| formula | space group | theory | result |
|---|---|---|---|
| trigonal Sc2Pd3Ga | P-3m1 | r2SCAN | cell volume V 199.0 Å³; number of atoms in the cell 12 |
| rhombohedral MgCdO2 | R-3m | r2SCAN | cell volume V (hexagonal axes) 134.2 Å³; number of formula units Z 3; volume per atom 11.18 Å³ |